Calculated properties

* TaNbPdPt (space group P4mm, No. 99): r2SCAN meta-GGA (remark: metallic, and in good metals electrons carry most of the heat) Pugh's ductility index (B/G) 3.57, longitudinal acoustic velocity 4.62 km/s, shear wave velocity 2.09 km/s, mean sound speed 2.35 km/s, Debye characteristic temperature 274 K, minimum phonon thermal conductivity 0.75 W/m-K